First-principles data

At the r2SCAN+U level, BaTb2NiO5 (Immm) (at 300 K) shows a lattice thermal conductivity within one 100 nm grain (a) of 3.4 W/(m K), a lattice thermal conductivity within one 100 nm grain (b) of 2.7 W/(m K) and a lattice thermal conductivity within one 100 nm grain (c) of 2.0 W/(m K).
According to r2SCAN + SOC, electrons in the conduction band of Ba3Co(CN)3 (P6_3/m) (remark: The undoped crystal's own electrons and holes change the coefficient by 10 μV/K or more up to 10¹⁸ per cm³ at 600 K and up to 10¹⁹ at 900 K, and the second set's often at heavier doping and lower temperature too. Those values hang on the gap, and on giving electrons and holes the same relaxation time. r2SCAN usually makes a gap too narrow. HSE06 gives these bands a gap of 1.18 eV) has a Seebeck coefficient at 900 K (doping 1e+18 per cm³) of -160 μV/K, a Seebeck coefficient at 900 K (doping 1e+19 per cm³) of -396 μV/K, a Seebeck coefficient at 900 K (doping 1e+20 per cm³) of -255 μV/K and a Seebeck coefficient at 900 K (doping 1e+21 per cm³) of -111 μV/K.
At the r²SCAN level, Tb(IO3)3 (P21/c) shows a mean electron mass of 2.30 m_e.
According to r2SCAN with HSE06 band edges, N in an interstitial position (N_{i}) in monoclinic hafnium oxide (remark: further charges may be stable) has a transition level above valence band (0/-1) of 2.44 eV, a transition level below conduction band (0/-1) of 3.25 eV, a transition level above valence band (-1/-3) of 3.80 eV and a transition level below conduction band (-1/-3) of 1.89 eV.
According to r²SCAN, Y3Ru2Ag (P4/mmm) has a bulk modulus of 93 GPa.
According to r²SCAN, Zr2SnP (R3m) has a states at Fermi level with spin-orbit coupling of 0.46 per eV per atom.
According to r2SCAN+rVV10, Tl3AsS3 (R3m) has an energy above hull of 0.0 meV/atom, a cohesive energy of 3.16 eV/atom, a density of 7.04 g/cm³ and a formation energy with spin-orbit coupling of -0.335 eV/atom. When Tl3AsS3 (R3m) is measured, the density is 7.18 g/cm³ (ellisite, calculated from X-ray cell).
According to r2SCAN+rVV10, melt-quenched amorphous Y0.51Zr0.29Lu0.12Ti0.08O1.69 (remark: a learned potential made the glass) has a Cahill-Pohl minimum thermal conductivity at 300 K of 0.99 W/(m K), a Cahill-Pohl minimum thermal conductivity at high temperature of 1.1 W/(m K), a longitudinal speed of sound of 5.69 km/s and a transverse speed of sound of 2.94 km/s.
At the TASK level, Sr4SeTe3 (Cmmm) (on the lattice of Ba4SeTe3) shows a calculated band gap of 3.55 eV.
At the GGA-PBEsol level, Ba2GeS4 (P2_1/m) shows a lowest optical phonon at the zone centre (negative if imaginary) of 50.39 cm⁻¹.
At the r2SCAN + SOC level, PbAtBr2 (C2/m) shows a valence spin splitting of 0.00 meV, a valence spin splitting coefficient α of 0.00 eV Å, a conduction spin splitting of 0.00 meV and a conduction spin splitting coefficient α of 0.00 eV Å.
At the TM level, Y3Sc2Ga2N7 (I4/mmm) (remark: doubtful: it includes the strain energy of another functional's geometry) shows an energy of formation of -1.27 eV/atom.
At the r2SCAN+U+rVV10 level, V3MoO6 (R3) (remark: without LO-TO splitting) shows a top optical phonon of 662 cm-1.
According to r2SCAN with HSE06 band edges, a Ge-on-Ti antisite (Ge_{Ti}) in TiGe2O6 (C2/c) (remark: further charges may be stable) has a zero phonon line (electron capture at charge +1) of 4.12 eV, a relaxation energy (electron capture at charge +1) of 1.44 eV, a mean phonon energy (electron capture at charge +1) of 51 meV, a lower bound on the Huang Rhys factor (electron capture at charge +1) of 28.3, a classical barrier to nonradiative capture (electron capture at charge +1) of 1.25 eV and an emission peak if radiative (electron capture at charge +1) of 2.69 eV.
According to r2SCAN+rVV10, rhombohedral GaF3(01-12)/hexagonal ZnO(10-10) has a work of separation of 0.989 J/m², a shortest distance across of 1.94 Å and an interface dipole of 1.85 eV.
At the r²SCAN level, BaSc12Al6N9 (P-31m) shows a volume of 16.5 Å³/atom.
At the r2SCAN+U+rVV10 level, Rb2Mo2O5(C2O4)2·2H2O (P2_1/c) shows a field gradient Vzz (Rb) of 1.94 ×10²¹ V/m², a field gradient's asymmetry (Rb) of 0.74, a quadrupole coupling size (Rb) of 6.25 MHz, a highest NQR line (Rb) of 3.40 MHz, a field gradient Vzz (Mo) of -10.2 ×10²¹ V/m² and a field gradient's asymmetry (Mo) of 0.69.
At the r²SCAN level, HfNi2Pt (Cmcm) shows a resistivity times mean free path along worst axis of 67.1 ×10⁻¹⁶ Ω m².
According to r2SCAN+rVV10, CaSn3Te4 (R-3m) has a shear modulus of 29 GPa and a Young's modulus of 71 GPa.
At the r²SCAN level, Ti6Al2N (P-3m1) shows a mean Bader charge (Ti) of 0.78 e, a mean Bader charge (Al) of -1.35 e and a mean Bader charge (N) of -1.93 e.
At the r²SCAN level, Mg2Pd9As (P4/mmm) shows an absorption of a small sphere in water (400 to 700 nm) of 14 μm²/μm³ and an absorption of a small sphere in water (700 to 1350 nm) of 4.3 μm²/μm³.
According to r²SCAN, La4AgSe7 (C2/m) has an energy of formation of -1.89 eV/atom.
According to r²SCAN, CuZr2Se4 (Fd-3m) has an interband ε2 (0.5 eV) of 5.1, an interband ε2 (0.75 eV) of 3.1, an interband ε2 (1 eV) of 3.2, an interband ε2 (1.25 eV) of 1.5, an interband ε2 (1.5 eV) of 6.8 and an interband ε2 (2 eV) of 12.
At the HSE06 level, Hg3S2F2 (I2_13) shows a calculated band gap of 3.26 eV.